- triclinic CaCdSi2O6 [P-1, triclinic]: r²SCAN DOS effective mass md* of the conduction band 0.48 m_e, CB effective density of states at 300 K 8.3e+18 cm^-3, energy separation to the next conduction band 2.08 eV, mh* 4.6 m_e, hole density-of-states effective mass 6.9 m_e, effective density of states in the valence band at 300 K 4.6e+20 cm^-3
- C3H10NO3P [P21]: r²SCAN+rVV10 DOS effective mass md* of the conduction band 1.1 m_e, CB effective density of states at 300 K 3.1e+19 cm^-3, energy separation to the next conduction band 0.49 eV, mh* 21 m_e, hole density-of-states effective mass 12 m_e, effective density of states in the valence band at 300 K 1.1e+21 cm^-3
- orthorhombic Al2GeO5 [Cmcm, orthorhombic]: r²SCAN DOS effective mass md* of the conduction band 0.46 m_e, CB effective density of states at 300 K 7.9e+18 cm^-3, energy separation to the next conduction band 0.80 eV, mh* 2.5 m_e, hole density-of-states effective mass 3.8 m_e, effective density of states in the valence band at 300 K 1.9e+20 cm^-3
- tetragonal TlF [P4/nmm, tetragonal]: r²SCAN+rVV10 DOS effective mass md* of the conduction band 1.0 m_e, CB effective density of states at 300 K 2.6e+19 cm^-3, energy separation to the next conduction band 0.43 eV, mh* 2.1 m_e, hole density-of-states effective mass 6.8 m_e, effective density of states in the valence band at 300 K 4.5e+20 cm^-3
- tetragonal Rb4GaCl5 [I4, tetragonal]: r²SCAN+rVV10 DOS effective mass md* of the conduction band 5.7 m_e, CB effective density of states at 300 K 3.4e+20 cm^-3, energy separation to the next conduction band 0.20 eV, mh* 2.1 m_e, hole density-of-states effective mass 5.9 m_e, effective density of states in the valence band at 300 K 3.6e+20 cm^-3
- Tl2InGaTe4 [I-42m]: r²SCAN+rVV10 DOS effective mass md* of the conduction band 0.46 m_e, CB effective density of states at 300 K 7.8e+18 cm^-3, energy separation to the next conduction band 1.28 eV, mh* 0.44 m_e, hole density-of-states effective mass 0.60 m_e, effective density of states in the valence band at 300 K 1.2e+19 cm^-3
- tetragonal RbAuC2 [P4/mmm, tetragonal]: r²SCAN DOS effective mass md* of the conduction band 1.7 m_e, CB effective density of states at 300 K 5.7e+19 cm^-3, energy separation to the next conduction band 0.00 eV, mh* 0.77 m_e, hole density-of-states effective mass 2.7 m_e, effective density of states in the valence band at 300 K 1.1e+20 cm^-3
- tetragonal K2Li2TiS4 [P4_2/mcm, tetragonal]: r²SCAN DOS effective mass md* of the conduction band 4.3 m_e, CB effective density of states at 300 K 2.2e+20 cm^-3, energy separation to the next conduction band 0.00 eV, mh* 1.3 m_e, hole density-of-states effective mass 2.1 m_e, effective density of states in the valence band at 300 K 7.7e+19 cm^-3
- trigonal GdMg2MnH8 [P-3m1, trigonal]: r²SCAN DOS effective mass md* of the conduction band 0.64 m_e, CB effective density of states at 300 K 1.3e+19 cm^-3, ΔE to next CB (same spin) 0.00 eV, energy separation to the opposite-spin conduction band minimum 0.55 eV, mh* 2.4 m_e, hole density-of-states effective mass 5.4 m_e
- triclinic Ra2Te3 [P-1, triclinic]: r²SCAN+rVV10 DOS effective mass md* of the conduction band 1.2 m_e, CB effective density of states at 300 K 3.5e+19 cm^-3, energy separation to the next conduction band 1.07 eV, mh* 0.72 m_e, hole density-of-states effective mass 1.5 m_e, effective density of states in the valence band at 300 K 4.4e+19 cm^-3
- monoclinic C9H12INO3 [P2_1, monoclinic]: r²SCAN+rVV10 DOS effective mass md* of the conduction band 7.0 m_e, CB effective density of states at 300 K 4.6e+20 cm^-3, energy separation to the next conduction band 0.06 eV, mh* 15 m_e, hole density-of-states effective mass 9.6 m_e, effective density of states in the valence band at 300 K 7.5e+20 cm^-3
- trigonal YbTiSbO6 [P312, trigonal]: r²SCAN DOS effective mass md* of the conduction band 9.2 m_e, CB effective density of states at 300 K 7e+20 cm^-3, ΔE to next CB (same spin) 2.26 eV, energy separation to the opposite-spin conduction band minimum 2.26 eV, mh* 9.7 m_e, hole density-of-states effective mass 8.3 m_e
- monoclinic Sr2VO4 [P2_1/c, monoclinic]: r²SCAN+U DOS effective mass md* of the conduction band 18 m_e, CB effective density of states at 300 K 1.9e+21 cm^-3, ΔE to next CB (same spin) 0.00 eV, mh* 23 m_e, hole density-of-states effective mass 20 m_e, effective density of states in the valence band at 300 K 2.2e+21 cm^-3
- triclinic KGaGe2F8 [P-1, triclinic]: r²SCAN+rVV10 DOS effective mass md* of the conduction band 0.80 m_e, CB effective density of states at 300 K 1.8e+19 cm^-3, energy separation to the next conduction band 0.27 eV, mh* 2.5 m_e, hole density-of-states effective mass 6.2 m_e, effective density of states in the valence band at 300 K 3.9e+20 cm^-3
- C11H11N3O4 [P-1]: r²SCAN+rVV10 DOS effective mass md* of the conduction band 6.0 m_e, CB effective density of states at 300 K 3.7e+20 cm^-3, energy separation to the next conduction band 0.00 eV, mh* 35 m_e, hole density-of-states effective mass 17 m_e, effective density of states in the valence band at 300 K 1.7e+21 cm^-3
- monoclinic Rb4U3Si4O17 [C2/m, monoclinic]: r²SCAN+U DOS effective mass md* of the conduction band 19 m_e, CB effective density of states at 300 K 2e+21 cm^-3, ΔE to next CB (same spin) 0.00 eV, hole density-of-states effective mass 17 m_e, effective density of states in the valence band at 300 K 1.8e+21 cm^-3, splitting between the top valence band and the next same-spin band 0.33 eV
- VMoO5 [Cm]: r²SCAN+U DOS effective mass md* of the conduction band 7.2 m_e, CB effective density of states at 300 K 4.8e+20 cm^-3, ΔE to next CB (same spin) 0.10 eV, mh* 3.6 m_e, hole density-of-states effective mass 6.1 m_e, effective density of states in the valence band at 300 K 3.8e+20 cm^-3
- MgSn3Br8 [C222]: r²SCAN+rVV10 DOS effective mass md* of the conduction band 0.57 m_e, CB effective density of states at 300 K 1.1e+19 cm^-3, energy separation to the next conduction band 0.07 eV, mh* 0.22 m_e, hole density-of-states effective mass 0.47 m_e, effective density of states in the valence band at 300 K 8.2e+18 cm^-3
- tetragonal RbK2AgO [P4/mmm, tetragonal]: r²SCAN+rVV10 DOS effective mass md* of the conduction band 0.44 m_e, CB effective density of states at 300 K 7.4e+18 cm^-3, energy separation to the next conduction band 2.01 eV, mh* 1.7 m_e, hole density-of-states effective mass 4.3 m_e, effective density of states in the valence band at 300 K 2.3e+20 cm^-3
- monoclinic C12H14N6O [Cc, monoclinic]: r²SCAN+rVV10 DOS effective mass md* of the conduction band 7.2 m_e, CB effective density of states at 300 K 4.8e+20 cm^-3, energy separation to the next conduction band 0.00 eV, mh* 13 m_e, hole density-of-states effective mass 12 m_e, effective density of states in the valence band at 300 K 1e+21 cm^-3
- LaCuOS [P4/nmm]: r²SCAN DOS effective mass md* of the conduction band 0.89 m_e, CB effective density of states at 300 K 2.1e+19 cm^-3, energy separation to the next conduction band 0.38 eV, mh* 1.2 m_e, hole density-of-states effective mass 2.4 m_e, effective density of states in the valence band at 300 K 9.6e+19 cm^-3
- monoclinic Mn3Cr(PO4)4 [Pm, monoclinic]: r²SCAN+U DOS effective mass md* of the conduction band 4.0 m_e, CB effective density of states at 300 K 2e+20 cm^-3, ΔE to next CB (same spin) 0.22 eV, energy separation to the opposite-spin conduction band minimum 0.26 eV, mh* 2.5 m_e, hole density-of-states effective mass 5.8 m_e
- tetragonal AgCuCdSiS4 [I-4, tetragonal]: r²SCAN DOS effective mass md* of the conduction band 0.22 m_e, CB effective density of states at 300 K 2.6e+18 cm^-3, energy separation to the next conduction band 1.24 eV, mh* 1.3 m_e, hole density-of-states effective mass 2.4 m_e, effective density of states in the valence band at 300 K 9.4e+19 cm^-3
- PSe [P21/c]: r²SCAN+rVV10 DOS effective mass md* of the conduction band 3.0 m_e, CB effective density of states at 300 K 1.3e+20 cm^-3, energy separation to the next conduction band 0.00 eV, mh* 3.9 m_e, hole density-of-states effective mass 8.8 m_e, effective density of states in the valence band at 300 K 6.5e+20 cm^-3